Computed values

Ag$_{2}$HgS$_{4}$Sn [Pmn2$_{1}$, no. 31] by r²SCAN and r²SCAN+rVV10 => electronic permittivity 8.00, ionic permittivity 5.88, refractive index 2.83, birefringence 0.076, reflectance below the gap 0.228, electronic polarisability 32.5 Å³ per formula unit
Pu$_{3}$S$_{8}$ScTl$_{3}$ [R$\bar{3}$m, no. 166] by r²SCAN+rVV10 => nearest neighbours (Sc–S) 2.62 Å, nearest neighbours (Pu–S) 2.75 Å, nearest neighbours (Tl–S) 3.19 Å
barium magnesium fluoride [Cmcm, no. 63] by r²SCAN shifted to the HSE06 gap => onset of direct absorption at 1 per μm 9.47 eV, calculated onset above band gap 0.06 eV, onset of direct absorption at 10 per μm 10.14 eV, direct absorption at 589 nm 0.00 per μm, efficiency of an ideal solar cell 0.5 μm thick by direct absorption 0.0 %
Br$_{6}$HfIn$_{2}$ [R$\bar{3}$, no. 148] by r²SCAN + spin-orbit coupling => valence spin splitting 0.00 meV, valence spin splitting coefficient α 0.00 eV Å, conduction split off energy 0.25 eV, conduction spin splitting 0.00 meV, conduction spin splitting coefficient α 0.00 eV Å